Computed values

formula	functional	remark	result
GaSb:Be (N_Be = 10^20.7 cm⁻³, T$_{growth}$ = 700 °C, anion share = 1)	HSE (33% exact exchange) with Kumagai-Oba correction	-	thermal ionisation energy of the acceptor 0.0107 eV
beryllium-doped 4H-SiC with a doping concentration of 10^18 cm⁻³, grown at 1925 °C and anion share 1	VASP (PBEsol with hybrid band edges)	-	thermal ionisation energy of the acceptor 0.608 eV; chemical potential excess over saturation -0.0794 eV
Cu2O, doped with 10^18 cm⁻³ Na, grown at 680 °C with anion share 0.2 and 10^−2 bar of hydrogen, annealed at 400 °C	VASP (PBEsol with hybrid band edges)	hydrogen from H2 or its compound with the anion, whichever gives it the lower chemical potential	thermal ionisation energy of the acceptor 0.145 eV; log10 of the compensating charge density in cm⁻³ 17.99
Ge, doped with 10^20.5 cm⁻³ Ga and 10^20.1 cm⁻³ Sb, grown at 900 °C	VASP (PBEsol)	-	thermal ionisation energy of the acceptor 0.00790 eV; base-10 logarithm of the equilibrium solubility in cm⁻³ 21.01